copper magnesium aluminum oxide CuMg14AlO16 [P4/mmm, no. 123], hole carriers; r2SCAN with spin–orbit coupling (remark: The undoped crystal's own electrons and holes change the coefficient by 10 μV/K or more up to 10¹⁹ per cm³ at 900 K, and the second set's often at heavier doping and lower temperature too. Those values, of which some even have their sign reversed, hang on the gap, and on giving electrons and holes the same relaxation time. r2SCAN usually makes a gap too narrow. HSE06 gives these bands a gap of 2.36 eV); largest ratio of power factor to scattering time at 300 K 8.7 ×10¹⁰ W/(m K² s); largest ratio of power factor to scattering time at 600 K 12 ×10¹⁰ W/(m K² s); largest ratio of power factor to scattering time at 900 K 15 ×10¹⁰ W/(m K² s)